Computed values

Compound & Space group & measured & Method & Remark & Result \\
\hline
triclinic lanthanum disilicate & #1 & La2Si2O7 (monoclinic, P21/c): density = 4.85 g/cm³ & r²SCAN & - & G 55.0 GPa; E 144 GPa; Poisson's ratio (μ) 0.31; theoretical density 5.03 g/cm³; bulk modulus 126 GPa; universal anisotropy 0.43 \\
rhombohedral ordered Mg0.5Hg0.5S & #160 & - & r2SCAN+SOC & The undoped crystal's own electrons and holes change the coefficient by 10 μV/K or more up to 10¹⁸ per cm³ at 900 K, and the second set's often at heavier doping and lower temperature too. Those values hang on the gap, and on giving electrons and holes the same relaxation time. r2SCAN usually makes a gap too narrow. HSE06 gives these bands a gap of 1.68 eV & a-axis Seebeck coefficient α_a (undoped, T = 600 K) -578 uV/K; a-axis Seebeck coefficient α_a (undoped, T = 900 K) -368 uV/K; undoped c-axis Seebeck coefficient at 600 K -913 uV/K; undoped c-axis Seebeck coefficient at 900 K -624 uV/K \\
trigonal GaPO4(0001)/rhombohedral AlF3(0001) heterointerface & - & - & r2SCAN+rVV10 with HSE06 band edges & - & E_v(GaPO4) - E_v(AlF3) 2.64 eV; E_c(GaPO4) - E_c(AlF3) -1.39 eV \\
rhombohedral BaMn2V2O8 & #148 & - & r2SCAN+U & - & theoretical density 4.58 g/cm³; energy relative to competing phases 12 meV atom⁻¹ \\
hexagonal Cu3Al & #194 & Cu3Al (phase not stated): formation enthalpy = -16.8 kcal/mol (298 K) & r²SCAN & - & E_f -0.20 eV atom⁻¹ \\
monoclinic NiAuF6 & #15 & - & r2SCAN+U & - & formation energy relative to the convex hull 54 meV atom⁻¹; theoretical density 6.26 g/cm³; formation energy per atom including spin-orbit coupling -1.530 eV atom⁻¹ \\
cubic Ta(110)/orthorhombic Cu2SnTe3(010) stack & - & - & r2SCAN+rVV10 & - & ideal work of separation 2.34 J m-2; minimum distance across the interface d_min 2.61 angstrom; contact potential difference Φ(Ta) − Φ(Cu2SnTe3) 0.485 eV \\
orthorhombic germanium monoxide & #29 & - & r2SCAN+rVV10 and r2SCAN & - & elastic modulus c11 65.7 GPa; elastic modulus c12 4.5 GPa; elastic modulus c13 -3.1 GPa; elastic modulus c22 32.8 GPa; elastic modulus c23 12.4 GPa; elastic modulus c33 107 GPa \\
tetragonal Ca4P2O & #122 & - & r2SCAN+rVV10 & - & theoretical density 2.55 g/cm³; energy relative to competing phases 224 meV atom⁻¹; energy of cohesion 4.39 eV atom⁻¹ \\
KHg2AuCl8 & P-1 & - & r2SCAN+rVV10 & - & average volume per atom 27.9 Å^3/atom \\
tetragonal CoPt(100)/cubic ZrO2(110) stack & - & - & r2SCAN+rVV10 & this method failed a lab check: work of separation & ideal work of separation 2.26 J m-2 \\
orthorhombic V2MnGa & #71 & - & r²SCAN & - & mean imaginary part of the interband dielectric function from 800 to 2500 nm 19 \\
orthorhombic ordered Sn0.5Ge0.5Se & #26 & - & r2SCAN+rVV10 shifted to the HSE06 gap & - & calculated absorption onset relative to the band gap 0.39 eV; threshold energy for direct absorption of 10 per micrometer 2.01 eV; optical absorption coefficient for vertical transitions at a wavelength of 589 nm 23 per μm; photovoltaic efficiency limit of a 0.5 μm film from direct optical transitions 21.2 % \\
tetragonal Li2Ca2Ta3O10 & #139 & - & r²SCAN & - & spectral reflectance R(λ) at 450 nm 8 %; spectral reflectance R(λ) at 550 nm 7 %; spectral reflectance R(λ) at 633 nm 4 %; spectral reflectance R(λ) at 650 nm 4 % \\
CoZr6Cl15 & Im-3m & - & r²SCAN & - & shortest Co–Zr distance 2.46 angstrom; shortest Zr–Cl distance 2.54 angstrom \\
monoclinic CsBaCr3F12 & #15 & - & r2SCAN+U & - & density of states effective mass for electrons 8.8 m₀; effective density of states in the conduction band at room temperature 6.6e+20 per cm³; spacing of the two lowest conduction bands in the spin channel of the CBM 0.00 eV; energy separation to the opposite-spin conduction band minimum 0.08 eV; valence band DOS mass 15 m₀; valence-band effective DOS at room temperature 1.5e+21 per cm³ \\
tetragonal YSc3Mg4 & #123 & - & r²SCAN & - & 4d-projected local density of states at the Fermi level per eV per yttrium atom 1.28; 3d-projected local density of states at the Fermi level per eV per scandium atom 1.50 \\
orthorhombic Y5Mo2O12 & #31 & - & r2SCAN+U and HSE06 & - & max. longitudinal piezo coefficient e 0.23 C m⁻²; maximum longitudinal piezoelectric strain coefficient 1.2 pC/N; maximum piezoelectric strain constant in shear 2.8 pC/N; unsigned hydrostatic piezo coefficient d_h 0.9 pC/N; largest longitudinal piezoelectric voltage constant 7.4 mV m/N; largest squared thickness coupling factor 0.1 % \\
monoclinic Mn2Pu5S12 & #12 & - & r²SCAN & - & average volume per atom 22.9 Å^3/atom \\
triclinic C11H10N4O3 & #2 & - & r2SCAN+rVV10 & - & elastic modulus c45 0.7 GPa; elastic modulus c46 4.0 GPa; elastic modulus c56 1.9 GPa \\
NiP2O7 & P21 & - & r2SCAN+U & - & elastic modulus c11 196 GPa; elastic modulus c12 55.4 GPa; elastic modulus c13 57.9 GPa; elastic modulus c22 134 GPa; elastic modulus c23 72.2 GPa; elastic modulus c33 138 GPa \\
orthorhombic ZnInCrS4 & #74 & - & r²SCAN & - & formation energy relative to the convex hull 28 meV atom⁻¹; energy of cohesion 3.66 eV atom⁻¹; theoretical density 4.34 g/cm³ \\
tetragonal indium tantalate & #109 & - & r²SCAN & - & theoretical density 8.09 g/cm³; energy relative to competing phases 64 meV atom⁻¹; energy of cohesion 6.19 eV atom⁻¹ \\
SrBa2Br5Cl & Cm & - & r²SCAN & - & average volume per atom 36.0 Å^3/atom \\